| compound | symmetry | functional | remark | result |
|---|---|---|---|---|
| Ta2V3Os3 | Pm, no. 6 | DFT (r2SCAN) | - | conventional cell volume 118.6 Å³; number of atoms in the cell 8; volume per atom 14.83 Å³ |
| TiO2 | P42/nmc | DFT (r2SCAN) | - | unit cell volume (6 atoms) 59.00 Å³ |
| BaHgO2 | R-3m, no. 166 | DFT (PBEsol) | doubtful | unit cell volume (hexagonal axes) 279.1 Å³; number of formula units Z 3 |
| wurtzite silicon carbide | - | DFT (PBEsol) | - | conventional cell volume 41.65 Å³; number of atoms in the cell 4 |
| Cd4SeS2Te | Pm, no. 6 | DFT (PBEsol) | - | cell volume V 221.8 Å³; number of formula units Z 1 |
| AcNiC2 | Cc, no. 9 | DFT (r2SCAN) | - | unit-cell volume (Z = 4) 238.4 Å³ |
| RbGa7 | R-3m, no. 166 | DFT (r2SCAN) | - | unit cell volume (hexagonal axes) 1079 Å³; number of formula units Z 6 |
| Zr4GeC3 | P63/mmc, no. 194 | DFT (r2SCAN) | - | unit cell volume (16 atoms) 237.4 Å³ |